Q: What does PBE give for LuIr2B (No. 180)?
A: The volumetric mass density is 15.29 g/cm^3, the cohesive energy is 6.94 eV atom⁻¹ and the DOS at the Fermi level is 0.61 per eV per atom.

Q: What does r2SCAN give for Ca4Ti3O10 (No. 61)?
A: The volumetric mass density is 3.88 g/cm^3, the energy relative to the most stable decomposition products is 7 meV per atom and the cohesive energy is 6.40 eV atom⁻¹.

Q: What does r2SCAN+rVV10 give for BaFe2Se4 (No. 87)?
A: The volumetric mass density is 5.31 g/cm^3 and the cohesive energy is 4.28 eV atom⁻¹.

Task: estimate the r2SCAN result for MgAl2S4 (magnesium thioaluminate) (No. 74).
Answer: volumetric mass density 2.63 g/cm^3, energy relative to the most stable decomposition products 45 meV per atom and cohesive energy 4.31 eV atom⁻¹

Task: estimate the r2SCAN result for CaMn3V4O12 (No. 204).
Answer: volumetric mass density 4.98 g/cm^3, energy relative to the most stable decomposition products -2 meV per atom, cohesive energy 5.80 eV atom⁻¹ and DOS at the Fermi level 0.48 per eV per atom

Q: What does r2SCAN give for PaFe (No. 63)?
A: The volumetric mass density is 13.34 g/cm^3, the energy relative to the most stable decomposition products is 6 meV per atom, the cohesive energy is 5.53 eV atom⁻¹ and the DOS at the Fermi level is 0.78 per eV per atom.

Task: estimate the r2SCAN+rVV10 result for KNi2AlO6 (No. 8).
Answer: volumetric mass density 3.64 g/cm^3, energy relative to the most stable decomposition products -20 meV per atom and cohesive energy 4.94 eV atom⁻¹

Task: estimate the r2SCAN+U result for LiFeWO4Cl (No. 11).
Answer: volumetric mass density 4.62 g/cm^3 and energy relative to the most stable decomposition products 25 meV per atom

Task: estimate the r2SCAN result for SiP2 (silicon diphosphide) (No. 164).
Answer: volumetric mass density 3.30 g/cm^3, energy relative to the most stable decomposition products 320 meV per atom, cohesive energy 3.65 eV atom⁻¹ and DOS at the Fermi level 0.39 per eV per atom

Q: What does r2SCAN give for Li5ON (No. 194)?
A: The volumetric mass density is 1.84 g/cm^3, the energy relative to the most stable decomposition products is 35 meV per atom and the cohesive energy is 3.29 eV atom⁻¹.

Q: What does r2SCAN give for KMgNiF7 (No. 2)?
A: The volumetric mass density is 3.40 g/cm^3, the energy relative to the most stable decomposition products is 59 meV per atom and the cohesive energy is 3.98 eV atom⁻¹.

Experimentally, unstrained GaAs (cubic, F-43m) has a density of 5307 kg/m³ (single crystal).
Q: What does PBEsol give for zinc-blende gallium arsenide (No. 216) ((001) biaxial strain, ε = -4.5%)?
A: The volumetric mass density is 5.574 g/cm^3, the average distance from each atom to its closest neighbor is 2.414 Å, the shortest bond length from Ga to its first coordination sphere is 2.414 Å, the largest Ga–ligand distance in the first coordination shell is 2.414 Å and the strain perpendicular to the (001) plane is 3.993 %.

Task: estimate the r2SCAN result for TlRhF4 (No. 15).
Answer: volumetric mass density 7.15 g/cm^3 and cohesive energy 3.74 eV atom⁻¹

Q: What does r2SCAN give for Th2CN (No. 166)?
A: The volumetric mass density is 11.05 g/cm^3, the energy relative to the most stable decomposition products is -3 meV per atom, the cohesive energy is 7.17 eV atom⁻¹ and the DOS at the Fermi level is 0.31 per eV per atom.

Q: What does r2SCAN give for Ce2CuSi3 (No. 191)?
A: The volumetric mass density is 5.81 g/cm^3, the cohesive energy is 5.06 eV atom⁻¹ and the DOS at the Fermi level is 0.54 per eV per atom.

Task: estimate the r2SCAN result for CaAl2Se4 (No. 227).
Answer: volumetric mass density 3.95 g/cm^3 and cohesive energy 3.97 eV atom⁻¹